First-principles data

| formula | symmetry | case | theory | remark | result |
|---|---|---|---|---|---|
| Ge3Sb2O9 | P6_3/m, #176 | negative charge carriers (e⁻) | HSE06+SOC | - | thermoelectric power at 600 K and a carrier density of 1e+18 cm⁻³ -663 μV K⁻¹; thermoelectric power at 600 K and a carrier density of 1e+19 cm⁻³ -465 μV K⁻¹; thermoelectric power at 600 K and a carrier density of 1e+20 cm⁻³ -269 μV K⁻¹; thermoelectric power at 600 K and a carrier density of 1e+21 cm⁻³ -88 μV K⁻¹ |
| KH2PO4 | P-1 | holes | HSE06+SOC | The holes are so heavy that they may hop rather than move in bands, which the calculation assumes | thermoelectric power at 600 K and a carrier density of 1e+18 cm⁻³ 776 μV K⁻¹; thermoelectric power at 600 K and a carrier density of 1e+19 cm⁻³ 578 μV K⁻¹; thermoelectric power at 600 K and a carrier density of 1e+20 cm⁻³ 379 μV K⁻¹; thermoelectric power at 600 K and a carrier density of 1e+21 cm⁻³ 178 μV K⁻¹ |
| CaBi6O4(PO4)4 | P-1 | electrons | HSE06+SOC | - | thermoelectric power at 600 K and a carrier density of 1e+18 cm⁻³ -719 μV K⁻¹; thermoelectric power at 600 K and a carrier density of 1e+19 cm⁻³ -520 μV K⁻¹; thermoelectric power at 600 K and a carrier density of 1e+20 cm⁻³ -322 μV K⁻¹; thermoelectric power at 600 K and a carrier density of 1e+21 cm⁻³ -124 μV K⁻¹ |
| IrAsS | Pca21 | electrons | HSE06+SOC | - | thermoelectric power at 600 K and a carrier density of 1e+18 cm⁻³ -525 μV K⁻¹; thermoelectric power at 600 K and a carrier density of 1e+19 cm⁻³ -328 μV K⁻¹; thermoelectric power at 600 K and a carrier density of 1e+20 cm⁻³ -149 μV K⁻¹; thermoelectric power at 600 K and a carrier density of 1e+21 cm⁻³ -58 μV K⁻¹ |
| Ge3Te2Se | Pmmn | holes | r2SCAN+SOC | The undoped crystal's own electrons and holes change the coefficient by 10 μV/K or more up to 10¹⁹ per cm³ at 600 K and up to 10²⁰ at 900 K, and the second set's often at heavier doping and lower temperature too. Those values hang on the gap, and on giving electrons and holes the same relaxation time. r2SCAN usually makes a gap too narrow. HSE06 gives these bands a gap of 0.44 eV | thermoelectric power at 600 K and a carrier density of 1e+19 cm⁻³ 246 μV K⁻¹; thermoelectric power at 600 K and a carrier density of 1e+20 cm⁻³ 145 μV K⁻¹; thermoelectric power at 600 K and a carrier density of 1e+21 cm⁻³ 68 μV K⁻¹ |
| HfZrGe2O8 | I-4m2 | electrons | r2SCAN+SOC | - | thermoelectric power at 600 K and a carrier density of 1e+18 cm⁻³ -514 μV K⁻¹; thermoelectric power at 600 K and a carrier density of 1e+19 cm⁻³ -318 μV K⁻¹; thermoelectric power at 600 K and a carrier density of 1e+20 cm⁻³ -145 μV K⁻¹; thermoelectric power at 600 K and a carrier density of 1e+21 cm⁻³ -77 μV K⁻¹ |
| RbC4N5 | P2_1/c, #14 | negative charge carriers (e⁻) | HSE06+SOC | The electrons are so heavy that they may hop rather than move in bands, which the calculation assumes | thermoelectric power at 600 K and a carrier density of 1e+18 cm⁻³ -734 μV K⁻¹; thermoelectric power at 600 K and a carrier density of 1e+19 cm⁻³ -535 μV K⁻¹; thermoelectric power at 600 K and a carrier density of 1e+20 cm⁻³ -336 μV K⁻¹; thermoelectric power at 600 K and a carrier density of 1e+21 cm⁻³ -131 μV K⁻¹ |
| Sr2As6O11 | P1, #1 | negative charge carriers (e⁻) | HSE06+SOC | - | thermoelectric power at 600 K and a carrier density of 1e+18 cm⁻³ -700 μV K⁻¹; thermoelectric power at 600 K and a carrier density of 1e+19 cm⁻³ -502 μV K⁻¹; thermoelectric power at 600 K and a carrier density of 1e+20 cm⁻³ -304 μV K⁻¹; thermoelectric power at 600 K and a carrier density of 1e+21 cm⁻³ -110 μV K⁻¹ |
| Bi3InO7 | C222_1, #20 | negative charge carriers (e⁻) | r2SCAN+SOC | The undoped crystal's own electrons and holes change the coefficient by 10 μV/K or more up to 10¹⁹ per cm³ at 300 K, up to 10²⁰ at 600 K and up to 10²¹ at 900 K, and the second set's often at heavier doping and lower temperature too. Those values hang on the gap, and on giving electrons and holes the same relaxation time. r2SCAN usually makes a gap too narrow. HSE06 gives these bands a gap of 0.39 eV | thermoelectric power at 600 K and a carrier density of 1e+18 cm⁻³ -40 μV K⁻¹; thermoelectric power at 600 K and a carrier density of 1e+19 cm⁻³ -52 μV K⁻¹; thermoelectric power at 600 K and a carrier density of 1e+20 cm⁻³ -150 μV K⁻¹; thermoelectric power at 600 K and a carrier density of 1e+21 cm⁻³ -150 μV K⁻¹ |
| Sr2(CN2)Cl2 | C2/m, #12 | p-type transport | r2SCAN+SOC | - | thermoelectric power at 600 K and a carrier density of 1e+18 cm⁻³ 835 μV K⁻¹; thermoelectric power at 600 K and a carrier density of 1e+19 cm⁻³ 637 μV K⁻¹; thermoelectric power at 600 K and a carrier density of 1e+20 cm⁻³ 438 μV K⁻¹; thermoelectric power at 600 K and a carrier density of 1e+21 cm⁻³ 243 μV K⁻¹ |
| ordered BiSbTe1.5Se1.5 | R3m, #160 | negative charge carriers (e⁻) | HSE06+SOC | - | thermoelectric power at 600 K and a carrier density of 1e+20 cm⁻³ -79 μV K⁻¹ |
| Ba3Sc2O5Se | P4/mmm | electrons | r2SCAN+SOC | - | thermoelectric power at 600 K and a carrier density of 1e+18 cm⁻³ -545 μV K⁻¹; thermoelectric power at 600 K and a carrier density of 1e+19 cm⁻³ -349 μV K⁻¹; thermoelectric power at 600 K and a carrier density of 1e+20 cm⁻³ -174 μV K⁻¹; thermoelectric power at 600 K and a carrier density of 1e+21 cm⁻³ -54 μV K⁻¹ |
| Ca2GaAlO5 | Ima2, #46 | negative charge carriers (e⁻) | r2SCAN+SOC | - | thermoelectric power at 600 K and a carrier density of 1e+18 cm⁻³ -484 μV K⁻¹; thermoelectric power at 600 K and a carrier density of 1e+19 cm⁻³ -289 μV K⁻¹; thermoelectric power at 600 K and a carrier density of 1e+20 cm⁻³ -118 μV K⁻¹ |
| Ca6GaN5 | P6_3/mcm, #193 | negative charge carriers (e⁻) | HSE06+SOC | - | thermoelectric power at 600 K and a carrier density of 1e+18 cm⁻³ -461 μV K⁻¹; thermoelectric power at 600 K and a carrier density of 1e+19 cm⁻³ -267 μV K⁻¹; thermoelectric power at 600 K and a carrier density of 1e+20 cm⁻³ -106 μV K⁻¹ |
| CuInTeS | I2_12_12_1, #24 | p-type transport | HSE06+SOC | - | thermoelectric power at 600 K and a carrier density of 1e+18 cm⁻³ 523 μV K⁻¹; thermoelectric power at 600 K and a carrier density of 1e+19 cm⁻³ 334 μV K⁻¹; thermoelectric power at 600 K and a carrier density of 1e+20 cm⁻³ 189 μV K⁻¹; thermoelectric power at 600 K and a carrier density of 1e+21 cm⁻³ 95 μV K⁻¹ |
| RhSbO4 | I41md | electrons | r2SCAN+SOC | The undoped crystal's own electrons and holes change the coefficient by 10 μV/K or more up to 10¹⁹ per cm³ at 900 K, and the second set's often at heavier doping and lower temperature too. Those values hang on the gap, and on giving electrons and holes the same relaxation time. r2SCAN usually makes a gap too narrow. HSE06 gives these bands a gap of 1.98 eV | thermoelectric power at 600 K and a carrier density of 1e+18 cm⁻³ -487 μV K⁻¹; thermoelectric power at 600 K and a carrier density of 1e+19 cm⁻³ -296 μV K⁻¹; thermoelectric power at 600 K and a carrier density of 1e+20 cm⁻³ -127 μV K⁻¹; thermoelectric power at 600 K and a carrier density of 1e+21 cm⁻³ -88 μV K⁻¹ |